First-principles data

[PBEsol+D3] CsRbBr2Cl4 (space group R-3m), 1 + 1 superlattice: formation enthalpy = -1.36 eV atom⁻¹
[DFT-r2SCAN] Cu₅AuAl₂ (space group Pbam, #55): formation enthalpy = -0.20 eV atom⁻¹